DFT results

1. TiSnS₄ (P2₁/c): r²SCAN conventional cell volume (12 atoms) 232.8 Å³
2. CdCl2-type NiI2 (R-3m): rev-vdW-DF2 (remark: not the ground state) conventional cell volume (hexagonal axes, Z = 3) 259.9 Å³
3. TlCuTe₂ (I-42d): HSE conventional cell volume 503.0 Å³, number of formula units Z 4
4. CuSiO₃ (copper metasilicate) (Pmma): r2SCAN+rVV10 conventional cell volume (10 atoms) 112.1 Å³
5. La₄Co₃O₁₀ (P2₁/c): r2SCAN+U conventional cell volume (Z = 4) 842.5 Å³
6. cassiterite (tin dioxide): PBEsol+U conventional cell volume 73.39 Å³, number of formula units Z 2
7. WSi2 (P6/mmm): WC conventional cell volume 41.67 Å³, number of atoms in the cell 3, volume per atom 13.89 Å³
8. Cu (copper): PET-OMAD-S (machine-learned potential) conventional cell volume 45.28 Å³, number of atoms in the cell 4
9. VMnCo₂ (Fm-3m): MACE-MPA-0 (machine-learned potential) conventional cell volume (Z = 4) 192.1 Å³
10. In₂Al₃As₃P₂ (R3m): GGA-PBEsol conventional cell volume (hexagonal axes, 30 atoms) 714.6 Å³, volume per atom 23.82 Å³
11. LaCuSb (P6₃/mmc): AM05 conventional cell volume (Z = 2) 144.2 Å³
12. Y₅CTe₄ (I4): r2SCAN+rVV10 conventional cell volume (20 atoms) 532.6 Å³
13. MgSb2O6 (P42/mnm): r²SCAN conventional cell volume 201.8 Å³, number of formula units Z 2
14. LiAg6Ni4O12 (P2/m): r²SCAN conventional cell volume (Z = 1) 257.8 Å³, volume per atom 11.21 Å³
15. BaBi₂Se₄ (Imma): r²SCAN conventional cell volume (28 atoms) 944.2 Å³, volume per atom 33.72 Å³
16. Rb₂PbZn₂Se₄ (C2/m): r2SCAN+rVV10 conventional cell volume (Z = 2) 513.2 Å³, volume per atom 28.51 Å³